Task: estimate the PET-OMat-S (machine-learned potential) result for NaGaO₂ (R3̄m) (+3% (0001) biaxial strain, out-of-plane dimension fixed).
Answer: strain-induced change in total energy 19.19 meV atom⁻¹ and average in-plane normal stress (+ tensile, − compressive) 8.988 GPa

Task: estimate the DFT-r2SCAN result for Ga4B2As3Sb3 (P3m1) (+1.5% biaxial strain in the (0001) plane, other dimensions held).
Answer: strain-induced change in total energy 4.758 meV atom⁻¹ and average in-plane normal stress (+ tensile, − compressive) 2.188 GPa

Q: What does DFT-PBEsol give for Cd₃ZnTe₃S (Pmm2) (uniaxial strain ∥ [001]: -1%)?
A: The strain-induced change in total energy is 0.249 meV atom⁻¹ and the applied uniaxial stress (σ > 0 for tension) is -0.264 GPa.

Q: What does PET-OMAD-S (machine-learned potential) give for Co₃NiSi₈ (Pm3̄m) ((110) biaxial strain, ε = +3%)?
A: The strain-induced change in total energy is 20.00 meV atom⁻¹ and the average in-plane normal stress (+ tensile, − compressive) is 7.625 GPa.

Task: estimate the DFT-PBEsol result for Ga₅AlP₄Sb₂ (Pmm2) (+1.5% (001) biaxial strain, out-of-plane dimension fixed).
Answer: strain-induced change in total energy 5.025 meV atom⁻¹ and average in-plane normal stress (+ tensile, − compressive) 2.286 GPa

Task: estimate the PET-MAD-S 1.6 (machine-learned potential) result for Ti₂Ta₅ (R3̄m) (uniaxial strain ∥ [112̄0]: +2%).
Answer: strain-induced change in total energy 1.471 meV atom⁻¹ and applied uniaxial stress (σ > 0 for tension) 1.341 GPa

Q: What does DFT-PBEsol give for ScAl3N4 (Pm) (+3% biaxial strain in the (100) plane)?
A: The strain-induced change in total energy is 17.86 meV atom⁻¹ and the average in-plane normal stress (+ tensile, − compressive) is 7.944 GPa.

Q: What does SevenNet-l3i5 (machine-learned potential) give for Hf₂TiCrN₄ (Pmm2) ((100) biaxial strain, ε = +1.6%)?
A: The strain-induced change in total energy is 6.042 meV atom⁻¹ and the average in-plane normal stress (+ tensile, − compressive) is 5.640 GPa.

Task: estimate the DFT-PBEsol result for Cu3Ag3In2 (R-3m) (+3% biaxial strain in the (10-10) plane) (remark: doubtful).
Answer: strain-induced change in total energy 6.737 meV atom⁻¹

Q: What does DFT-r2SCAN give for Mg₄Zn₄S₇Se (P3m1) (+3% (101̄0) biaxial strain, out-of-plane dimension fixed)?
A: The strain-induced change in total energy is 16.99 meV atom⁻¹ and the average in-plane normal stress (+ tensile, − compressive) is 4.110 GPa.

Q: What does DFT-r2SCAN give for ordered Rb₀.₅Na₂.₅As (Immm) ((010) biaxial strain, ε = -0.5%)?
A: The strain-induced change in total energy is 0.233 meV atom⁻¹ and the average in-plane normal stress (+ tensile, − compressive) is -0.195 GPa.

Q: What does r²SCAN+D3(BJ) give for Sc₂SiGeSe₆ (R3) ((0001) biaxial strain, ε = -3%)?
A: The strain-induced change in total energy is 17.77 meV atom⁻¹ and the average in-plane normal stress (+ tensile, − compressive) is -4.043 GPa.